{"formula": "orthorhombic barium germanate", "xc": "DFT (r2SCAN)", "mh* (Fröhlich model) [mₑ]": 6.0, "electron effective mass in the Fröhlich model [mₑ]": 0.43}
{"formula": "orthorhombic lithium indium sulfide", "sg": "#33", "xc": "DFT (r2SCAN)", "mh* (Fröhlich model) [mₑ]": 1.4, "electron effective mass in the Fröhlich model [mₑ]": 0.34}
{"formula": "Tm2MgSe4", "sg": "Fd-3m", "xc": "DFT (r2SCAN)", "mh* (Fröhlich model) [mₑ]": 0.82, "electron effective mass in the Fröhlich model [mₑ]": 0.38}
{"formula": "orthorhombic indium monosulfide", "sg": "#58", "xc": "DFT (r2SCAN)", "mh* (Fröhlich model) [mₑ]": 0.62, "electron effective mass in the Fröhlich model [mₑ]": 0.40}
{"formula": "monoclinic hafnia", "xc": "DFT (r2SCAN)", "mh* (Fröhlich model) [mₑ]": 3.0, "electron effective mass in the Fröhlich model [mₑ]": 1.7}
{"formula": "tetragonal yttrium oxyfluoride", "xc": "DFT (r2SCAN)", "mh* (Fröhlich model) [mₑ]": 2.5, "electron effective mass in the Fröhlich model [mₑ]": 0.55}